Q: What does r2SCAN give for LiTiIrSi in F-43m?
A: The formation energy from the elements is -0.94 eV atom⁻¹.

Task: estimate the HSE06 result for interstitial H in Ba2LaSbO6 in R-3.
Answer: E(+/-) - E_VBM 3.98 eV and E_CBM - E(+/-) 1.87 eV